Calculated properties

1. SnCuY<sub>3</sub>S<sub>7</sub> [P6<sub>3</sub>]: HSE06 clamped-ion dielectric permittivity ε(∞) 6.61, index of refraction 2.57, birefringence Δn 0.008, normal-incidence reflectivity from ε<sub>∞</sub> 0.194, electronic part of the polarisability (α<sub>el</sub>) 40.0 Å³ per formula unit
2. cesium aluminate (CsAlO<sub>2</sub>) [Cmce]: r2SCAN0 clamped-ion dielectric permittivity ε(∞) 2.65, min. optical phonon freq. (Γ point) 55 cm-1, ω<sub>max</sub>(Γ) with LO–TO splitting 968 cm-1
3. neodymium metaphosphate (NdP<sub>3</sub>O<sub>9</sub>) [C222<sub>1</sub>]: r2SCAN clamped-ion dielectric permittivity ε(∞) 2.66, ionic contribution to the dielectric constant 4.12, index of refraction 1.63, birefringence Δn 0.054, normal-incidence reflectivity from ε<sub>∞</sub> 0.057, electronic part of the polarisability (α<sub>el</sub>) 14.9 Å³ per formula unit
4. Bi<sub>4</sub>Ni<sub>4</sub>ZrHf<sub>2</sub> [I-42m]: r2SCAN clamped-ion dielectric permittivity ε(∞) 20.3, ionic contribution to the dielectric constant 3.99, index of refraction 4.51, birefringence Δn 0.085, normal-incidence reflectivity from ε<sub>∞</sub> 0.406, electronic part of the polarisability (α<sub>el</sub>) 48.2 Å³ per formula unit
5. CrGeSe3 [R-3]: HSE06 clamped-ion dielectric permittivity ε(∞) 8.86, index of refraction 2.98, birefringence Δn 0.798, normal-incidence reflectivity from ε<sub>∞</sub> 0.247, electronic part of the polarisability (α<sub>el</sub>) 19.4 Å³ per formula unit
6. PdTl<sub>2</sub>Cl<sub>4</sub> [P4/mmm]: r2SCAN and r2SCAN+rVV10 clamped-ion dielectric permittivity ε(∞) 3.81, ionic contribution to the dielectric constant 6.23, index of refraction 1.95, birefringence Δn 0.083, normal-incidence reflectivity from ε<sub>∞</sub> 0.104, electronic part of the polarisability (α<sub>el</sub>) 23.9 Å³ per formula unit
7. Pt<sub>2</sub>RbSe<sub>3</sub> [R-3m]: HSE06 clamped-ion dielectric permittivity ε(∞) 7.86, index of refraction 2.80, birefringence Δn 1.084, normal-incidence reflectivity from ε<sub>∞</sub> 0.225, electronic part of the polarisability (α<sub>el</sub>) 26.1 Å³ per formula unit
8. Ga3Al2P3S3 [Pmm2]: HSE06 clamped-ion dielectric permittivity ε(∞) 6.33, index of refraction 2.52, birefringence Δn 0.109, normal-incidence reflectivity from ε<sub>∞</sub> 0.186, electronic part of the polarisability (α<sub>el</sub>) 35.6 Å³ per formula unit
9. hexalithium uranate (Li<sub>6</sub>UO<sub>6</sub>) [R-3m]: HSE06 clamped-ion dielectric permittivity ε(∞) 2.90, index of refraction 1.70, birefringence Δn 0.062, normal-incidence reflectivity from ε<sub>∞</sub> 0.068, electronic part of the polarisability (α<sub>el</sub>) 13.8 Å³ per formula unit
10. LaYbO3 [Pnma]: HSE06 clamped-ion dielectric permittivity ε(∞) 4.08, index of refraction 2.02, birefringence Δn 0.052, normal-incidence reflectivity from ε<sub>∞</sub> 0.114, electronic part of the polarisability (α<sub>el</sub>) 8.93 Å³ per formula unit
11. VIn<sub>3</sub>F<sub>6</sub> [Pnnm]: r2SCAN+U and HSE06 (remark: has imaginary modes) clamped-ion dielectric permittivity ε(∞) 4.93, index of refraction 2.22, birefringence Δn 0.949, normal-incidence reflectivity from ε<sub>∞</sub> 0.143, electronic part of the polarisability (α<sub>el</sub>) 24.7 Å³ per formula unit, ω<sub>LO</sub>,max 542 cm-1
12. Al<sub>2</sub>La<sub>4</sub>O<sub>9</sub> [P2<sub>1</sub>/c]: HSE06 clamped-ion dielectric permittivity ε(∞) 3.40, index of refraction 1.84, birefringence Δn 0.030, normal-incidence reflectivity from ε<sub>∞</sub> 0.088, electronic part of the polarisability (α<sub>el</sub>) 25.2 Å³ per formula unit
13. neodymium oxyselenide (Nd<sub>2</sub>O<sub>2</sub>Se) [P-3m1]: HSE06 clamped-ion dielectric permittivity ε(∞) 4.98, index of refraction 2.23, birefringence Δn 0.010, normal-incidence reflectivity from ε<sub>∞</sub> 0.145, electronic part of the polarisability (α<sub>el</sub>) 13.3 Å³ per formula unit
14. indium monosulfide (InS) [P-6m2]: HSE06 clamped-ion dielectric permittivity ε(∞) 6.03, index of refraction 2.46, birefringence Δn 0.160, normal-incidence reflectivity from ε<sub>∞</sub> 0.177, electronic part of the polarisability (α<sub>el</sub>) 7.87 Å³ per formula unit
15. W<sub>2</sub>CrAlO<sub>8</sub> [P2/c]: r2SCAN+U and HSE06 clamped-ion dielectric permittivity ε(∞) 6.02, ionic contribution to the dielectric constant 11.7, index of refraction 2.45, birefringence Δn 0.209, normal-incidence reflectivity from ε<sub>∞</sub> 0.177, electronic part of the polarisability (α<sub>el</sub>) 18.4 Å³ per formula unit
16. BaCaMn2O5 [P4/mmm]: HSE06 clamped-ion dielectric permittivity ε(∞) 4.95, index of refraction 2.22, birefringence Δn 0.179, normal-incidence reflectivity from ε<sub>∞</sub> 0.144, electronic part of the polarisability (α<sub>el</sub>) 15.2 Å³ per formula unit